{"compound": "amorphous Fe₀.₇₄P₀.₁₆B₀.₁ alloy", "method": "r2SCAN", "remark": "a learned potential made the glass", "density [g/cm^3]": 7.059, "average number of nearest neighbors per atom": 12.0, "mean bond length ⟨d⟩ [Å]": 2.502, "formation energy relative to the pure elements [eV atom⁻¹]": -0.0912}
{"compound": "chromium orthoniobate", "space_group": "Pbcn", "method": "r2SCAN", "density [g/cm^3]": 5.47, "formation energy with respect to competing phases [meV/atom]": -15, "cohesive energy of the solid [eV atom⁻¹]": 6.26}
{"compound": "γ2-Al₈Mn₅", "space_group": "R3m", "method": "r2SCAN", "density [g/cm^3]": 4.33, "formation energy with respect to competing phases [meV/atom]": 107, "cohesive energy of the solid [eV atom⁻¹]": 3.63, "DOS at EF [per eV per atom]": 0.41}
{"compound": "Ti-Mn-Fe compound TiMnFe₄", "space_group": "F4̄3m", "method": "r2SCAN", "density [g/cm^3]": 7.01, "formation energy with respect to competing phases [meV/atom]": -8, "cohesive energy of the solid [eV atom⁻¹]": 4.55, "DOS at EF [per eV per atom]": 0.43}
{"compound": "Sm-Ag-Bi compound SmAgBi₂", "space_group": "P4/nmm", "method": "r2SCAN", "density [g/cm^3]": 10.41, "formation energy with respect to competing phases [meV/atom]": 14, "DOS at EF [per eV per atom]": 0.36}
{"compound": "La-Cu-Mg compound La₂Cu₂Mg", "space_group": "Immm", "method": "r2SCAN", "density [g/cm^3]": 5.939, "nearest-neighbor distance averaged over all atoms [Å]": 2.807, "a [Å]": 4.697, "unit-cell edge length b [Å]": 6.143, "unit-cell parameter c [Å]": 8.319, "Mg-site bond length averaged over the 4 nearest neighbours [Å]": 2.970}
{"compound": "HoInS₂ (holmium indium sulfide)", "space_group": "R3̄m", "method": "r²SCAN+rVV10", "density [g/cm^3]": 5.73, "formation energy with respect to competing phases [meV/atom]": 65}
{"compound": "Zr₂SnSe₆ (zirconium tin selenide)", "space_group": "P3̄1m", "method": "r²SCAN+rVV10", "density [g/cm^3]": 5.46, "formation energy with respect to competing phases [meV/atom]": 60, "cohesive energy of the solid [eV atom⁻¹]": 4.65}
{"compound": "AlAs₂InTeZn", "space_group": "Cm", "method": "r²SCAN+rVV10", "density [g/cm^3]": 5.13, "formation energy with respect to competing phases [meV/atom]": 30, "cohesive energy of the solid [eV atom⁻¹]": 3.25}
{"compound": "CoTi2WN5", "space_group": "C2/m", "method": "r2SCAN", "density [g/cm^3]": 7.24, "cohesive energy of the solid [eV atom⁻¹]": 6.05, "DOS at EF [per eV per atom]": 0.17}
{"compound": "SrLaZnTl", "space_group": "P-1", "method": "r2SCAN", "density [g/cm^3]": 6.48, "formation energy with respect to competing phases [meV/atom]": 37, "cohesive energy of the solid [eV atom⁻¹]": 2.72, "DOS at EF [per eV per atom]": 0.63}
{"compound": "BeCoRhO4", "space_group": "Pnma", "method": "r²SCAN+U", "density [g/cm^3]": 5.85, "formation energy with respect to competing phases [meV/atom]": 86, "DOS at EF [per eV per atom]": 0.23}